[r2SCAN+rVV10] BiZn2VO6 [#2]: density = 6.33 g/cm³, energy above competing phases = 9 meV/atom, cohesive energy = 4.75 eV/atom
[DFT-r2SCAN] LuFe2 [#194]: density = 10.1 g/cm³
[r2SCAN+rVV10] AsPTeSe glass (atomic ratio As:P:Te:Se = 18:9:21:52) (remark: a learned potential made the glass): density = 4.600 g/cm³, Young's modulus = 17.547 GPa, mean coordination = 2.310, mean bond length = 2.461 Å, formation energy = 0.020 eV/atom
[DFT-r2SCAN] olivine-type Ca2GeS4: density = 2.62 g/cm³, energy above competing phases = -30 meV/atom, cohesive energy = 4.45 eV/atom; vs lab value: density 2.66 g/cm³ (orthorhombic, calculated from X-ray cell)
[DFT-r2SCAN] PbO [I4/mmm]: density = 7.47 g/cm³, energy above competing phases = 14 meV/atom, cohesive energy = 4.04 eV/atom; vs lab value: PbO (phase not stated): density 9.14 g/cm³ (298 K), cohesive energy 3.428 eV per atom (298 K)
[r2SCAN+rVV10] Rb3In2Sb2 [#71]: density = 4.26 g/cm³, energy above competing phases = 24 meV/atom, cohesive energy = 2.39 eV/atom, states at Fermi level = 0.30 per eV per atom
[DFT-PBEsol] Li2Ti9N12 [#12]: density = 4.47 g/cm³, energy above competing phases = 127 meV/atom, states at Fermi level = 0.24 per eV per atom
[DFT-r2SCAN] LaNb3O9 [#5]: density = 5.05 g/cm³